Calculated properties

BaYCuSe3 (Cmcm) | r2SCAN+rVV10 | formation energy: -1.9 eV per atom
Ti5SiMo2Ru4 (I4/mmm) | rVV10 (remark: doubtful: it includes the strain energy of another functional's geometry) | formation energy: -0.5 eV per atom
C6H9N3Se2 (P21) | rVV10 | formation energy: 0.0 eV per atom
ZnTl2Se4 (I-4) | LDA | formation energy: -0.3 eV per atom
La2Ni3 (Immm) | r²SCAN | formation energy: -0.3 eV per atom
V6NiPt (Pm-3) | r²SCAN | formation energy: -0.3 eV per atom
Cd2Sc3AlO8 (R-3m) | PBEsol | formation energy: -2.8 eV per atom
La2Ni2Ag (Cmmm) | r²SCAN | formation energy: -0.3 eV per atom